[EAM (force field)] CuPt2Zr in I4/mmm, No. 139 (remark: doubtful: it relaxed to a cell whose proportions differ from the given one's by over 8%): volume = 15.8 Å3/atom
[r2SCAN] Li2ThPt2 in R-3m: volume = 18.4 Å3/atom
[r2SCAN] La3Pt13B2 in P6/mmm: volume = 17.4 Å3/atom
[LDA] Fe2CoGe in F-43m: volume = 10.9 Å3/atom
[r2SCAN] Ba2LaO6Ta in Fm-3m, No. 225: volume = 16.4 Å3/atom
[r2SCAN] GeLiS2 in P-1, No. 2: volume = 21.1 Å3/atom
[PBEsol] Ga2NSb in P-4m2, No. 115: volume = 18.7 Å3/atom
[r2SCAN] 6H-IrO3Sr in C2/c, No. 15: volume = 12.7 Å3/atom
[r2SCAN+rVV10] Cl6Cs2KLu in Fm-3m, No. 225: volume = 33.0 Å3/atom
[r2SCAN] Au2Hf in I4/mmm, No. 139: volume = 18.4 Å3/atom
[PBEsol] Mg2N2Sr in P-3m1, No. 164: volume = 14.2 Å3/atom
[r2SCAN] Os2Ru in Cmcm, No. 63: volume = 13.8 Å3/atom
[PET-OMAD-S (machine-learned potential)] AlCu4GaScTi in P4/mmm, No. 123: volume = 13.7 Å3/atom
[r2SCAN] AuCuSc2O4 in P-6m2, at 4 GPa: volume = 12.9 Å3/atom
[r2SCAN] AuSnTb in P63mc, No. 186: volume = 23.6 Å3/atom
[SCAN+rVV10] CaO6S2 in R3, No. 146: volume = 16.5 Å3/atom